PbHfO$_{3}$ (space group Pbam) by r²SCAN → unit cell volume 564.0 Å³, number of atoms in the cell 40